formula, symmetry, case, method, remark, "magnetic-ion character at the poorer band edge in DMFT, set to 0 if gapless or if a wide band determines the gap [%]", electronic heat capacity coefficient by DMFT [mJ/(mol K²)]
δ-Al3FeSi2, Pbcn, -, PBEsol+DMFT at 600 K with a fixed double counting, -, 0.00, 4.92
Fe9Mn6CrTi6Zr2, R-3m, "double counting: fixed, bands: pbesol, kelvin: 600", PBEsol+DMFT at 600 K with a fixed double counting, -, 0.00, 211
HgNi2Tm6, Immm, -, PBEsol+DMFT at 600 K with a fixed double counting, 4f levels left out, 0.00, 19.98
NiSbAs, P2_13, "double counting: fixed, bands: r2scan, kelvin: 600", r²SCAN+DMFT at 600 K with a fixed double counting, -, 0.00, 2.07
AgCo6La12, Im-3, -, r²SCAN+DMFT at 600 K with a fixed double counting, -, 0.00, 53.8
CuPtNi, I4mm, "double counting: fixed, bands: r2scan, kelvin: 600", r²SCAN+DMFT at 600 K with a fixed double counting, -, 0.00, 19.2
Ti2MgO4, R3m, "double counting: following, bands: r2scan, kelvin: 600", r²SCAN+DMFT at 600 K, -, 0.00, 21.7
Ti4SiN2, Cmcm, -, PBEsol+DMFT at 600 K with a fixed double counting, -, 0.00, 10.64